Calculated properties

Calculations on cubic barium oxide (100) on top of cubic calcium sulfide (100) with r2SCAN+rVV10 with HSE06 band edges yield a valence band offset of the film with respect to the substrate of -1.04 eV and a conduction band offset of the film with respect to the substrate of -1.21 eV.
With r2SCAN+rVV10 with HSE06 band edges, we obtain for tetragonal copper indium sulfide (101) on top of tetragonal InGaAs2 (100) [zincblende (110)] a valence band offset of the film with respect to the substrate of -0.38 eV and a conduction band offset of the film with respect to the substrate of 0.25 eV.
With r2SCAN+rVV10 with HSE06 band edges, we obtain for orthorhombic germanium monosulfide (100) on top of cubic magnesium sulfide (100) a valence band offset of the film with respect to the substrate of 1.08 eV and a conduction band offset of the film with respect to the substrate of -1.07 eV.
Calculations on orthorhombic silver sulfate (001) on top of P-AuBr (001) with r2SCAN+rVV10 with HSE06 band edges yield a valence band offset of the film with respect to the substrate of -0.81 eV and a conduction band offset of the film with respect to the substrate of -0.15 eV.